At the optB86b-vdW level, hafnium triselenide [P2<sub>1</sub>/m] shows a unit cell volume (8 atoms) of 187.3 Å³.
According to PBEsol, TaRuNiAl [P4mm] has a volume of the conventional unit cell (Z = 1) of 55.12 Å³ and a volume per atom of 13.78 Å³.
At the r2SCAN level, Rb2CO3 [P63/mcm] shows a unit cell volume (Z = 2) of 206.6 Å³.
At the r2SCAN level, Mn<sub>3</sub>RhC [Pm-3m] shows a unit cell volume (Z = 1) of 61.15 Å³ and a volume per atom of 12.23 Å³.
According to r2SCAN, Au<sub>3</sub>Sb [Pm-3m] has a volume of the conventional unit cell of 77.80 Å³, a number of atoms in the cell of 4 and a volume per atom of 19.45 Å³.
At the BLYP level, CsRbOsO<sub>4</sub> [I-4] shows a unit-cell volume (Z = 2) of 403.4 Å³.
At the LDA level, TiF<sub>2</sub>Br<sub>2</sub> [Cmmm] shows a conventional cell volume (10 atoms) of 228.2 Å³ and a volume per atom of 22.82 Å³.
According to r2SCAN+rVV10, Na<sub>2</sub>ZnSiTe<sub>4</sub> [I-42m] has a unit-cell volume of 446.1 Å³ and a number of formula units Z of 2.
At the r2SCAN level, Hf<sub>3</sub>MoN<sub>6</sub> [Cmc2<sub>1</sub>] shows a unit cell volume of 485.2 Å³, a number of formula units Z of 4 and a volume per atom of 12.13 Å³.
According to r2SCAN, Na<sub>5</sub>Pt<sub>6</sub>Ge<sub>6</sub> [Im-3m] has a cell volume of 643.6 Å³, a number of formula units Z of 2 and a volume per atom of 18.93 Å³.
According to PBEsol, yttrium tantalate [P2<sub>1</sub>/c] has a unit cell volume of 155.6 Å³ and a number of atoms in the cell of 12.
According to rVV10, C<sub>6</sub>H<sub>6</sub>IN [P2<sub>1</sub>/m] has a unit-cell volume of 324.3 Å³ and a number of formula units Z of 2.
At the r2SCAN+D4 level, A7 antimony shows a volume of the conventional unit cell (hexagonal axes) of 184.9 Å³ and a number of atoms in the cell of 6.
At the PBEsol level, Rh<sub>2</sub>B [Pnnm] shows a volume of the conventional unit cell (6 atoms) of 70.45 Å³ and a volume per atom of 11.74 Å³.
According to r2SCAN, Sn<sub>6</sub>Si<sub>5</sub>C [Cm] has a unit cell volume (24 atoms) of 599.6 Å³.
According to PBE, Mn<sub>3</sub>Os [I4/mmm] has a volume of the conventional unit cell (Z = 2) of 98.32 Å³.